| formula | symmetry | method | result |
|---|---|---|---|
| Cr2RuRh | Pmmn | DFT-r2SCAN | mean atoms-in-molecules (AIM) charge on Cr 0.78 e; mean atoms-in-molecules (AIM) charge on Ru -0.69 e; mean atoms-in-molecules (AIM) charge on Rh -0.86 e |
| NaHoP2O7 | P21/c, monoclinic | DFT-r2SCAN | mean atoms-in-molecules (AIM) charge on Na 0.90 e; mean atoms-in-molecules (AIM) charge on Ho 2.34 e; mean atoms-in-molecules (AIM) charge on P 3.89 e; mean atoms-in-molecules (AIM) charge on O -1.57 e |